Task: estimate the r2SCAN+rVV10 with HSE06 band edges result for an arsenic vacancy in CuAsO₄ (C2/m) (in equilibrium with the phases into which the crystal would decompose) (remark: further charges may be stable).
Answer: energy of formation for net charge +1 with the electron chemical potential at the VBM 3.57 eV, energy of formation for net charge 0 with the electron chemical potential at the VBM 4.46 eV and energy of formation for net charge -1 with the electron chemical potential at the VBM 6.04 eV

Q: What does r2SCAN give for H on O's site in amorphous ZrO2 (mean over sites, Fermi level at the valence band's top, against H2 molecules and O2 molecules) (remark: the same calculation in HSE06 failed its lab check; a learned potential made the glass)?
A: The formation energy in charge state +1 is 1.63 eV, the formation energy in charge state 0 is 5.37 eV and the formation energy in charge state -1 is 9.18 eV.